DFT results

HSE06 gives rhodium at the zirconium position (Rh_{Zr}) in amorphous ZrO2 (remark: this method missed its lab check; a learned potential made the glass; often inside a band) a standard deviation over sites of the vertical charge transition level above the VBM, charge -2 to -3 of 0.12 eV.